{"formula": "tetragonal Sr2PtAuAl12", "sg": "I4/mmm, tetragonal", "xc": "HSEsol+SOC", "volume [Å³ per atom]": 19.8}
{"formula": "trigonal LaGaTeO6", "sg": "P-31c, trigonal", "xc": "r²SCAN", "rms displacement at 298 K (O, c) [Å]": 0.089, "rms displacement at 298 K (O, perpendicular to c) [Å]": 0.085}